r2SCAN meta-GGA predicts that intermetallic Zr2Cr3Ir in Cmcm has a density of 8.99 g/cm3.

r2SCAN meta-GGA predicts that Nb4Fe2N (niobium iron nitride) in Fd-3m has a density of 8.28 g/cm3, an energy above the convex hull of competing phases of -4 meV atom⁻¹, a cohesive energy (E_coh) of 6.15 eV atom⁻¹ and a density of states at the Fermi energy of 0.64 per eV per atom.

r2SCAN+rVV10 predicts that AgTaSb2Te6 in P1 has a density of 7.29 g/cm3, an energy above the convex hull of competing phases of 53 meV atom⁻¹, a cohesive energy (E_coh) of 3.37 eV atom⁻¹ and a density of states at the Fermi energy of 0.33 per eV per atom.

r2SCAN+rVV10 predicts that BNH3F3 in Cm has a density of 2.16 g/cm3 and a cohesive energy (E_coh) of 4.45 eV atom⁻¹. Experimentally, BNH3F3 (Pbca) has a density of 1.86 g/cm³ (298 K).